First-principles data

crystal & symmetry & system & theory & Sommerfeld coefficient γ [mJ/(mol K²)] \\
\hline
gamma-Ti$_3$O$_5$ & C2/c & -1.2% strain applied along the [100] axis & PBEsol+DMFT & 17.560 \\